Simulation summary

Within r²SCAN+rVV10, Sn₃(P₂O₇)₂ in P1̄ is found to have a unit cell volume (21 atoms) of 317.5 Å³ and a volume per atom of 15.12 Å³. Within PET-OMat-S (machine-learned potential), rock-salt scandium mononitride in Fm3̄m is found to have a unit cell volume (8 atoms) of 92.23 Å³. Sc₂GaSn₃ in I4₁/amd was studied in r²SCAN+D3(BJ), where its volume of the unit cell equals 519.2 Å³ and its number of atoms in the cell equals 24. Within rev-vdW-DF2, Ba₃Pb₅O₈ in I4mm (remark: doubtful: it relaxed to a cell whose proportions differ from the given one's by over 8%) is found to have a unit cell volume of 631.8 Å³ and a number of atoms in the cell of 32. Within HSE, Sn3Ge5 in P-4m2 is found to have a unit cell volume of 218.4 Å³, a number of atoms in the cell of 8 and a volume per atom of 27.30 Å³. Rb₃Mg₃CH₃Br₈ in Pnma was studied in r²SCAN+rVV10, where its unit cell volume (Z = 4) equals 1770 Å³ and its volume per atom equals 24.58 Å³. Within SevenNet-0 (machine-learned potential), bcc elemental sodium is found to have a cell volume of 74.35 Å³, a number of atoms in the cell of 2 and a volume per atom of 37.17 Å³. Within GGA-PBEsol, Au₂CuAgGe₈P₈ in P2 is found to have a unit cell volume of 370.6 Å³ and a number of atoms in the cell of 20. EuPb3 in P4/mmm was studied in r²SCAN, where its unit cell volume (4 atoms) equals 118.9 Å³. Within r²SCAN, InWO3 in I4mm is found to have a cell volume V (10 atoms) of 204.7 Å³. Within SevenNet-0 (machine-learned potential), VMnAl₂ in F4̄3m is found to have a conventional cell volume (Z = 4) of 211.3 Å³. TiAgZn₂ in Fm3̄m was studied in PET-OMat-S (machine-learned potential), where its volume of the unit cell equals 250.6 Å³, its number of formula units Z equals 4 and its volume per atom equals 15.66 Å³. Within PBE+D3(BJ), InVP₂Br₂ in P6̄m2 is found to have a unit-cell volume (Z = 1) of 136.9 Å³ and a volume per atom of 22.81 Å³. La2SiBr2 in P-3m1 was studied in r²SCAN+rVV10, where its unit cell volume equals 165.9 Å³ and its number of formula units Z equals 1. Within PET-OMat-S (machine-learned potential), HfTiPd₂W₂ in Imm2 is found to have a unit cell volume of 207.7 Å³ and a number of atoms in the cell of 12. SiGe in R3̄m was studied in GGA-PBEsol, where its volume of the unit cell (hexagonal axes, 12 atoms) equals 257.5 Å³. Within r²SCAN+rVV10, ScAg₃Sb₂ in P4mm is found to have a volume of the conventional unit cell (Z = 13) of 1691 Å³. Within GAM, TiCoNiZn in F-43m is found to have a unit cell volume (Z = 4) of 201.4 Å³. HgMoNi2 in P4/mmm was studied in HSE, where its unit-cell volume equals 55.75 Å³ and its number of formula units Z equals 1. Within r²SCAN, HfZr₂C in R3̄m is found to have a volume of the conventional unit cell (hexagonal axes) of 445.4 Å³, a number of atoms in the cell of 24 and a volume per atom of 18.56 Å³. Within SOGGA11, Ta₄RhNi in I422 is found to have a cell volume V of 201.4 Å³ and a number of formula units Z of 2. Within r²SCAN, Li₃BiS₃ in R3c is found to have a volume of the unit cell (hexagonal axes) of 839.5 Å³ and a number of atoms in the cell of 42. Ca₂TiSnO₆ in P2₁/c was studied in r²SCAN, where its cell volume V (Z = 2) equals 235.0 Å³. Within r²SCAN, La₂MoO₆ in P2₁/c is found to have a conventional cell volume (Z = 2) of 228.4 Å³. Zr4Zn2N in Fd-3m was studied in r²SCAN+rVV10, where its volume of the unit cell equals 1908 Å³ and its number of formula units Z equals 16. Within r²SCAN, Cs₂HfW₃O₁₂ in R3̄m is found to have a volume of the conventional unit cell (hexagonal axes) of 849.4 Å³ and a number of formula units Z of 3. Within LDA, Rb₃TaO₈ in I4̄2m is found to have a cell volume (Z = 2) of 366.2 Å³. Within r²SCAN, AgMnTiTe₄ in Imma is found to have a volume of the conventional unit cell (Z = 4) of 793.3 Å³ and a volume per atom of 28.33 Å³. PtNiCu₂ in C2/m was studied in EAM (force field), where its cell volume V (8 atoms) equals 93.69 Å³. Within PBE0, Cu₂CdGeTe₂Se₂ in C2 is found to have a volume of the unit cell (Z = 2) of 415.7 Å³. Within GGA-PBEsol, GeSi3O8 in Cmmm is found to have a unit-cell volume of 199.6 Å³ and a number of formula units Z of 2. Ca₃HfAs₂F₄ in P3̄m1 was studied in r²SCAN, where its unit cell volume equals 172.3 Å³ and its number of atoms in the cell equals 10.